Calculated properties

monoclinic Cu2ZnSiSe2S2 (C2), N replacing Se (N_{Se}); DD-RSH-CAM (remark: further charges may be stable); transition level above valence band (0/-1) 1.09 eV; transition level below conduction band (0/-1) 1.53 eV
Li2In2SiSe6 (Cc), P on Si's site; r2SCAN+rVV10 with HSE06 band edges (remark: further charges may be stable); transition level above valence band (+1/-1) 2.18 eV; transition level below conduction band (+1/-1) 0.28 eV